SevenNet-l3i5 (machine-learned potential) run on orthorhombic Al₂TaNbSe₈ (Immm, No. 71) finished: conventional cell volume = 576.9 Å³, number of formula units Z = 2